Calculated properties

Compound & Symmetry & Theory & Result \\
\hline
Ca3Pd6Ga2 & Im-3m & r2SCAN meta-GGA & hull distance 18 meV/atom; E$_{coh}$ 4.09 eV/atom; DOS at the Fermi level 0.39 per eV per atom; unrenormalised electronic heat capacity coefficient 10.1 mJ/(mol K²); D$_{calc}$ 6.94 g/cm³ \\
MgNi$_{2}$In & P4/mmm & r2SCAN meta-GGA & hull distance 39 meV/atom; E$_{coh}$ 3.52 eV/atom; DOS at the Fermi level 0.58 per eV per atom; unrenormalised electronic heat capacity coefficient 5.48 mJ/(mol K²); D$_{calc}$ 7.41 g/cm³ \\
Y$_{3}$Pd$_{12}$Cu & P4/mmm & r2SCAN meta-GGA & hull distance 23 meV/atom; E$_{coh}$ 4.75 eV/atom; DOS at the Fermi level 0.71 per eV per atom; unrenormalised electronic heat capacity coefficient 26.9 mJ/(mol K²); D$_{calc}$ 10.14 g/cm³ \\
Au$_{2}$InBi & Pm & r2SCAN meta-GGA & hull distance 46 meV/atom; E$_{coh}$ 2.99 eV/atom; DOS at the Fermi level 0.38 per eV per atom; unrenormalised electronic heat capacity coefficient 3.60 mJ/(mol K²); D$_{calc}$ 12.89 g/cm³; DFT+SOC formation energy -0.077 eV/atom \\
BaAu$_{2}$As$_{2}$ & C2/m & r2SCAN meta-GGA & hull distance 74 meV/atom; E$_{coh}$ 3.53 eV/atom; DOS at the Fermi level 0.41 per eV per atom; unrenormalised electronic heat capacity coefficient 4.85 mJ/(mol K²); D$_{calc}$ 9.27 g/cm³; DFT+SOC formation energy -0.606 eV/atom \\
Sc$_{2}$MgFe & P4/mmm & r2SCAN meta-GGA & hull distance 48 meV/atom; E$_{coh}$ 3.64 eV/atom; DOS at the Fermi level 0.77 per eV per atom; unrenormalised electronic heat capacity coefficient 7.20 mJ/(mol K²); D$_{calc}$ 3.51 g/cm³ \\
La$_{2}$CuN$_{2}$ & I4/mmm & r2SCAN meta-GGA & hull distance 57 meV/atom; E$_{coh}$ 5.43 eV/atom; DOS at the Fermi level 0.30 per eV per atom; unrenormalised electronic heat capacity coefficient 3.55 mJ/(mol K²); D$_{calc}$ 7.06 g/cm³ \\
TaPd$_{9}$Sn$_{2}$ & P4/mmm & r2SCAN meta-GGA & hull distance 3 meV/atom; E$_{coh}$ 4.78 eV/atom; DOS at the Fermi level 0.26 per eV per atom; unrenormalised electronic heat capacity coefficient 7.4 mJ/(mol K²); D$_{calc}$ 12.09 g/cm³; DFT+SOC formation energy -0.494 eV/atom \\
Mg$_{3}$ScS$_{4}$ & I4/mmm & r2SCAN meta-GGA & hull distance 91 meV/atom; E$_{coh}$ 4.32 eV/atom; DOS at the Fermi level 0.31 per eV per atom; unrenormalised electronic heat capacity coefficient 5.84 mJ/(mol K²); D$_{calc}$ 2.88 g/cm³ \\
CaGeSi & P2/m & r2SCAN meta-GGA & hull distance 16 meV/atom; E$_{coh}$ 4.03 eV/atom; DOS at the Fermi level 0.17 per eV per atom; unrenormalised electronic heat capacity coefficient 1.20 mJ/(mol K²); D$_{calc}$ 3.37 g/cm³ \\
Nd$_{3}$Tl & Pm$\bar{3}$m & r2SCAN meta-GGA & hull distance 11 meV/atom; DOS at the Fermi level 0.92 per eV per atom; unrenormalised electronic heat capacity coefficient 8.64 mJ/(mol K²); D$_{calc}$ 8.53 g/cm³; μ$_{net}$ without 4f moments 1.22 μB per formula unit; DFT+SOC formation energy -0.309 eV/atom \\
ZrFe$_{3}$Ge$_{2}$ & P6$_{3}$/mmc & r2SCAN meta-GGA & hull distance 38 meV/atom; E$_{coh}$ 4.88 eV/atom; DOS at the Fermi level 0.58 per eV per atom; unrenormalised electronic heat capacity coefficient 8.28 mJ/(mol K²); D$_{calc}$ 7.66 g/cm³ \\